At the PET-OMat-S (machine-learned potential) level, Mg3CdTe4 [P-43m] shows a cell volume (8 atoms) of 280.0 Å³.

According to HSE06 hybrid DFT, delafossite AgTaN2 has a unit cell volume (hexagonal axes, Z = 3) of 161.2 Å³.

According to r2SCAN meta-GGA, tetragonal ZrMnRh2 [#123] has a volume of the unit cell (Z = 1) of 63.12 Å³ and a volume per atom of 15.78 Å³.

According to r2SCAN meta-GGA, tetragonal PdPtAuSn [#119] has a unit-cell volume of 135.3 Å³, a number of atoms in the cell of 8 and a volume per atom of 16.91 Å³.